DFT results

Crystal  Space group  System  Method  Remark  Result
Zn4Ga4Sn  #12  -  DFT (r2SCAN)  -  mean Bader charge (Zn) 0.05 e; mean Bader charge (Ga) -0.07 e; mean Bader charge (Sn) 0.10 e
Ca3Ga3SbSi2O14  #150  holes  r2SCAN + SOC  The holes are so heavy that they may hop rather than move in bands, which the calculation assumes  highest power factor over relaxation time (300 K) 12 ×10¹⁰ W/(m K² s); highest power factor over relaxation time (600 K) 13 ×10¹⁰ W/(m K² s); highest power factor over relaxation time (900 K) 12 ×10¹⁰ W/(m K² s)